DFT results

DFT (r2SCAN) predicts that an In<sub>2</sub>Cu<sub>2</sub>AgNi(11-20) slab [#156] (film thickness 8.8 Å) has a nearest-neighbor distance averaged over all atoms of 2.622 angstrom, a height difference between the highest and lowest nuclei in the film of 7.234 angstrom and a shortest interatomic distance of 2.575 angstrom.
r2SCAN with spin–orbit coupling gives ScRbPo<sub>2</sub> [#166] an E<sub>g</sub> (r2SCAN+SOC) of 0.13 eV.
DFT (r2SCAN) predicts that GaBaSi [#194] has a R(450 nm) of 35 %, a R(550 nm) of 42 %, a R(633 nm) of 38 % and a R(650 nm) of 36 %.
r2SCAN+rVV10 gives KCeAgS3 [Cmcm] a distance to the convex hull of 0.0 meV/atom, an atomisation energy per atom of 4.45 eV/atom and a mass density of 4.29 g/cc.
hybrid DFT (HSE06) predicts that Na<sub>5</sub>SbO<sub>5</sub> [#15] has a theoretical VBM–CBM gap of 3.41 eV.
r2SCAN+U gives TiScLa<sub>2</sub>O<sub>6</sub> [#14] an average Bader volume of La of 17.9 Å³, an average Bader volume of Sc of 8.1 Å³, an average Bader volume of Ti of 7.8 Å³ and an average Bader volume of O of 13.0 Å³.
r2SCAN+rVV10 gives Tl<sub>2</sub>CsBS<sub>3</sub> [#11] a CBM effective mass of 0.61 m0.
r2SCAN+rVV10 gives ScTlSe<sub>2</sub> [#166] (T/K = 300) a median free path ℓ of the phonons that carry heat of 5.0 nm, a κ-weighted median phonon speed of 2.0 km s⁻¹ and a median lifetime of heat-carrying phonons of 2.8 ps.
r2SCAN+rVV10 with HSE06 band edges predicts that substitutional N on the Te site in InSiTe [#166] (at the chemical potential limit most favorable to the defect) has a formation energy for E<sub>F</sub> in the middle of the band gap of 3.02 eV.
hybrid DFT (HSE06) gives BiSb3Te3S3 [Cm] a theoretical VBM–CBM gap of 0.55 eV.
r2SCAN with spin–orbit coupling predicts that HfCo4Ru [F-43m] has a Hf orbital moment for magnetization along the a axis of -0.024 μ_B, a Co orbital moment for magnetization along the a axis of 0.093 μ_B and a Ru orbital moment for magnetization along the a axis of 0.063 μ_B.
r2SCAN+rVV10 shifted to the HSE06 gap predicts that CsCePo2 [R-3m] has a n<sub>o</sub>(589 nm) of 2.70 and a n<sub>c</sub>(589 nm) of 2.50.
DFT (r2SCAN) gives In<sub>2</sub>Au<sub>3</sub>Pt [#12] an electronic DOS at the Fermi energy of 0.30 per eV per atom.
DFT (r2SCAN) predicts that In<sub>3</sub>Pt<sub>2</sub>Sc<sub>2</sub>Ge [#8] has a bulk modulus K of 112 GPa.
hybrid DFT (HSE06) gives Fe<sub>3</sub>O<sub>10</sub>P<sub>2</sub> [#14] a high-frequency relative permittivity of 4.66, an index of refraction of 2.16, a Δn of 0.206, a R (below E<sub>g</sub>) of 0.135 and an optical polarizability of 22.6 Å³ per formula unit.
DFT (r2SCAN) gives Co<sub>7</sub>Cr [#187] a theoretical VBM–CBM gap of 0.00 eV.
r2SCAN+rVV10 gives amorphous Hf62Sr38 oxynitride with 20% N (remark: a learned potential made the glass) a harmonic vibrational heat capacity per unit mass at 100 K of 0.141 J g⁻¹ K⁻¹, a harmonic vibrational heat capacity per unit mass at 150 K of 0.198 J g⁻¹ K⁻¹, a harmonic vibrational heat capacity per unit mass at 200 K of 0.241 J g⁻¹ K⁻¹, a harmonic vibrational heat capacity per unit mass at 250 K of 0.271 J g⁻¹ K⁻¹, a harmonic vibrational heat capacity per unit mass at room temperature of 0.293 J g⁻¹ K⁻¹ and a harmonic vibrational heat capacity per unit mass at 400 K of 0.321 J g⁻¹ K⁻¹.
BEEF-vdW predicts that Ga<sub>2</sub>InTlPd<sub>8</sub>Nb<sub>4</sub> [#69] has a theoretical VBM–CBM gap of 0.00 eV.
hybrid DFT (HSE06) gives Ag2MgSiO4 [Pc] a theoretical VBM–CBM gap of 2.46 eV.
TM gives Mg2AsP7 [P1] a formation energy per atom of -0.31 eV/atom.
hybrid DFT (HSE06) gives a CuYO<sub>3</sub>(010) slab [#57] (outermost layer YO<sub>2</sub>, subsurface Cu, from the bulk band edges) a surface ionisation energy of 6.98 eV.
hybrid DFT (HSE06) gives the (10-12) surface of YScO3 [P63/mmc] (ending in half a plane of O over ScO, from the bulk band edges) an E<sub>vac</sub> − E<sub>CBM</sub> of 2.06 eV.
DD-RSH-CAM predicts that P on Si's site in Ag10Si4O13 [P-1] (site 2i at 0.07 0.97 0.25) has a (+/0) defect level above the top of the valence band of 2.57 eV and a donor ionization energy (+/0) of 0.05 eV.
DFT (r2SCAN) gives Li<sub>2</sub>GeBr<sub>4</sub> [#43] a band gap E<sub>g</sub> neglecting spin-orbit coupling (r2SCAN) of 2.78 eV.
r2SCAN+rVV10 predicts that PtRb<sub>2</sub>I<sub>5</sub> [#65] has a spectral width of the hyperbolic regime of 1.59 eV and a mean imaginary dielectric constant ε₂ due to interband transitions at wavelengths of 800 to 2500 nm of 0.14.
DFT (r2SCAN) predicts that AlInTeO<sub>6</sub> [#163] has an average Bader volume of In of 11.7 Å³, an average Bader volume of Al of 3.1 Å³, an average Bader volume of Te of 8.3 Å³ and an average Bader volume of O of 12.7 Å³.
hybrid DFT (HSE06) predicts that WH<sub>2</sub>Br<sub>6</sub> [#15] has a magnitude of the largest W magnetic moment within atomic spheres of 1.27 μ_B.
r2SCAN+rVV10 predicts that an AlInAs<sub>2</sub>(001) [zincblende (100)]/MgO(100) stack has an ideal work of separation (W<sub>sep</sub>) of 0.658 J/m^2, a shortest interatomic distance across the interface of 2.29 angstrom and an interface dipole of 1.35 eV.
N12 gives a Ga<sub>2</sub>Rh<sub>2</sub>Ge(10-10) slab [#164] (film thickness 3.6 Å) (remark: doubtful: it includes the strain energy of another functional's geometry) a γ<sub>surf</sub> of 1.63 J/m^2.
DFT (r2SCAN) gives TiCr<sub>2</sub>Na<sub>3</sub>S<sub>6</sub> [#12] a shortest Cr–S bond length of 2.43 angstrom, a shortest Ti–S bond length of 2.49 angstrom and a shortest Na–S bond length of 2.79 angstrom.
r2SCAN+rVV10 gives NpCoCsS<sub>3</sub> [#63] a CBM effective mass of 1.70 m0.
r2SCAN+U+rVV10 predicts that KLiMnBr4 [P21/m] has a net magnetic moment μ of 0.00 μ_B/atom.